When a free-standing 2D crystal of ScGe2SbSe5 [P3m1, #156] (2-layer-thick film) is calculated with rev-vdW-DF2, the energy of cleavage is 0.5 J m-2.
We ran r2SCAN+D3(BJ) on a free-standing 2D crystal of CdSnS2 [R3m, #160] (3-layer-thick film) and found that its energy of cleavage is 0.4 J m-2.
When a sheet of orthorhombic GeS [Pnma] (1 layer) is calculated with rev-vdW-DF2, the energy of cleavage is 0.5 J m-2.
We ran rev-vdW-DF2 on a sheet of 3R-WS2 [R3m] (1 layer) and found that its energy of cleavage is 0.4 J m-2.